## zinc-blende manganese selenide (F-43m)
SCAN results
remark: other calculations of this phase find no net moment
total spin moment: 5.00 μB per formula unit

## Ni4HCl (P2/m)
DFT (PBEsol) results
remark: another spin order may be lower
total spin moment: 1.94 μB per formula unit

## BeGaAlTe4 (I-4)
r2SCAN meta-GGA results
total spin moment: 0.00 μB per formula unit

## TiMn2B4 (Immm)
r2SCAN meta-GGA results
total spin moment: 4.60 μB per formula unit

## W2MoSe6 (Cmcm)
r²SCAN+rVV10 results
total spin moment: 0.00 μB per formula unit

## Mn4SeTe3 (P4mm)
DFT (PBE) results
total spin moment: 0.00 μB per formula unit

## BaMnZnP2 (P42/mmc)
r2SCAN meta-GGA results
total spin moment: 0.00 μB per formula unit

## La2Si3B (Imm2)
r²SCAN+rVV10 results
total spin moment: 0.00 μB per formula unit

## TiMoCo8Al2 (P3m1)
DFT (PBEsol) results
remark: another spin order may be lower
total spin moment: 3.02 μB per formula unit

## Mn2RhGe (P4/mmm)
MS-B86bl results
remark: other calculations of this phase find no net moment
total spin moment: 7.19 μB per formula unit

## Sb2AsS2 (C2/m)
optB86b-vdW results
total spin moment: 0.00 μB per formula unit

## BaLaMgRuO6 (R3)
r²SCAN+rVV10 results
total spin moment: 0.00 μB per formula unit

## L12 MnPt3
DFT (PBE) results
total spin moment: 4.18 μB per formula unit

## Li3Ni4FeO8 (P-1)
r²SCAN+U results
total spin moment: 5.00 μB per formula unit

## V2SiSe5 (P-1)
r²SCAN+rVV10 results
total spin moment: 2.50 μB per formula unit

## VCo2Pb (Fm-3m)
DFT (PBE) results
remark: another spin order may be lower
total spin moment: 3.0 μB per formula unit